| crystal | space group | theory | result |
|---|---|---|---|
| potassium lithium cadmium sulfide KLiCdS2 | C2/m | r2SCAN+rVV10 | E_hull 34 meV per atom; cohesive energy E_c 3.21 eV atom⁻¹; crystal density 3.03 g cm⁻³ |
| barium magnesium hydride BaMg2H6 | P4/mmm | r²SCAN | E_hull 36 meV per atom; cohesive energy E_c 2.57 eV atom⁻¹; crystal density 2.56 g cm⁻³ |
| C30H36B2O4 | P-1 | r2SCAN+rVV10 | E_hull 143 meV per atom; cohesive energy E_c 4.95 eV atom⁻¹; crystal density 1.32 g cm⁻³ |
| Sr2CuCrO3S | P4/nmm | r²SCAN | E_hull 25 meV per atom; cohesive energy E_c 5.10 eV atom⁻¹; crystal density 5.27 g cm⁻³ |
| silver cobalt indium fluoride AgCoInF6 | P-31c | r2SCAN+U | E_hull 43 meV per atom; crystal density 4.97 g cm⁻³ |
| barium lanthanum telluride BaLa2Te4 | Cmcm | r2SCAN+rVV10 | E_hull 46 meV per atom; cohesive energy E_c 4.87 eV atom⁻¹; crystal density 5.58 g cm⁻³; ΔE_f with SOC -1.906 eV atom⁻¹ |
| Rb3LaCe2Te6 | C2/m | r2SCAN+rVV10 | E_hull 0.0 meV per atom; cohesive energy E_c 4.23 eV atom⁻¹; crystal density 4.99 g cm⁻³; ΔE_f with SOC -1.684 eV atom⁻¹ |
| sodium cobalt zirconium fluoride NaCoZr2F11 | C2/m | r2SCAN+U | E_hull 6 meV per atom; crystal density 3.68 g cm⁻³ |